DFT results

Ta₄C₂SbP (No. 187) / r2SCAN meta-GGA / product of resistivity and electron mean free path along the least favourable axis: 13.6 ×10⁻¹⁶ Ω m²
SnZnSbAs (No. 9), V_{Sn} defect, at the allowed chemical potentials that minimize its formation energy / r2SCAN+rVV10 with HSE06 band edges / ΔHf (EF = E_VBM + Eg/2): 1.42 eV
potassium hexachlorohafnate (No. 14) / r2SCAN+rVV10 / convex hull distance ΔE_hull: 0.0 meV atom⁻¹ / cohesive energy Ec: 4.15 eV/atom / D_calc: 3.17 g/cm^3 / E_form (SOC): -2.323 eV/atom [measured: K2HfCl6 (Fm-3m): formation enthalpy -1957 kJ/mol, or -2.254 eV/atom (298 K)]
Cu₂Pd₆B (No. 225), Li_{Pd} defect, 1-in-24 replacement / r2SCAN meta-GGA / a-axis length: 7.904 Å / mean nearest-neighbor distance dNN of the dopant site: 2.192 Å / change in cell volume per atom: -0.478 %